Simulation summary

Compound; Symmetry; Functional; Result; expt.
Ba3Mo2O8; C2/c; r²SCAN; "shear modulus 23 GPa; E-modulus 60 GPa"; -
Sr3SbN; P63/mmc; r²SCAN; "shear modulus 15 GPa; E-modulus 39 GPa"; -
Ca3ZnON2; #123; r²SCAN; "shear modulus 56.4 GPa; E-modulus 141 GPa; Poisson's coefficient ν 0.25; ρ 3.57 g/cm3; bulk modulus 94.5 GPa; universal elastic anisotropy (AU) 0.48"; -
C18H8B2N4O4; P-1; r²SCAN+rVV10; "shear modulus 5.3 GPa; E-modulus 14.0 GPa; Poisson's coefficient ν 0.32; ρ 1.55 g/cm3; bulk modulus 11.7 GPa; universal elastic anisotropy (AU) 5.2"; -
In4S3; Pnnm; r²SCAN+rVV10; "shear modulus 20 GPa; E-modulus 50 GPa"; -
AgCd; Pm-3m; r²SCAN; "shear modulus 19 GPa; E-modulus 54 GPa"; -
RbSc(SeO3)2; P63mc; r²SCAN; "shear modulus 24.5 GPa; E-modulus 60.9 GPa; Poisson's coefficient ν 0.24; ρ 3.80 g/cm3; bulk modulus 25.7 GPa; universal elastic anisotropy (AU) 4.0"; -
CsRh10Al8Te2; P4/mmm; GGA-PBEsol; "shear modulus 60 GPa; E-modulus 148 GPa"; -
Ba2V4Te3O18; C2/c; r²SCAN; "shear modulus 22.5 GPa; E-modulus 55.9 GPa; Poisson's coefficient ν 0.24; ρ 4.62 g/cm3; bulk modulus 33.2 GPa; universal elastic anisotropy (AU) 1.1"; -
Ba8PtAu4; #166; r²SCAN; "shear modulus 8.8 GPa; E-modulus 22.8 GPa; Poisson's coefficient ν 0.29; ρ 5.99 g/cm3; bulk modulus 18.3 GPa; universal elastic anisotropy (AU) 0.08"; -
TiMoN2; #166; r²SCAN; "shear modulus 154 GPa; E-modulus 399 GPa"; -
SrV4O9; #85; r²SCAN+U; "shear modulus 39.6 GPa; E-modulus 95.7 GPa; Poisson's coefficient ν 0.21; ρ 3.89 g/cm3; bulk modulus 35.7 GPa; universal elastic anisotropy (AU) 3.3"; -
LaY2RhAl3Si2; Amm2; r²SCAN; "shear modulus 65 GPa; E-modulus 159 GPa"; -
Ba3MgCdAs2Se2; #160; r²SCAN+rVV10; "shear modulus 29 GPa; E-modulus 72 GPa"; -
AuAsSe; Pca21; r²SCAN+D4; "shear modulus 19 GPa; E-modulus 50 GPa"; -
BaB2S4; #9; r²SCAN+rVV10; "shear modulus 20 GPa; E-modulus 50 GPa"; -
Hf2Ni2Si3; Cmcm; r²SCAN; "shear modulus 102 GPa; E-modulus 257 GPa"; -
Cu21OTe16; #6; r²SCAN; "shear modulus 19 GPa; E-modulus 51 GPa"; -
CsLaSiO4; #19; r²SCAN; "shear modulus 21 GPa; E-modulus 51 GPa"; -
CuMgPt2O6; Cmmm; r²SCAN; "shear modulus 62.5 GPa; E-modulus 170 GPa; Poisson's coefficient ν 0.36; ρ 8.80 g/cm3; bulk modulus 205 GPa; universal elastic anisotropy (AU) 2.9"; -
Rb2Ge2S5; #15; r²SCAN+rVV10; "shear modulus 7.8 GPa; E-modulus 20.2 GPa; Poisson's coefficient ν 0.30; ρ 3.09 g/cm3; bulk modulus 16.3 GPa; universal elastic anisotropy (AU) 0.58"; Rb2Ge2S5 (monoclinic): density 3.11 g/cm³ (calculated from lattice parameters, X-ray)
NbMn2Ni9; #123; r²SCAN; "shear modulus 99.8 GPa; E-modulus 256 GPa; Poisson's coefficient ν 0.29; ρ 8.78 g/cm3; bulk modulus 199 GPa; universal elastic anisotropy (AU) 0.75"; -
MgGa2SiP4; I-42m; r²SCAN; "shear modulus 47 GPa; E-modulus 119 GPa"; -
NbAu3; #123; r²SCAN; "shear modulus 40.3 GPa; E-modulus 112 GPa; Poisson's coefficient ν 0.39; ρ 16.2 g/cm3; bulk modulus 166 GPa; universal elastic anisotropy (AU) 0.31"; -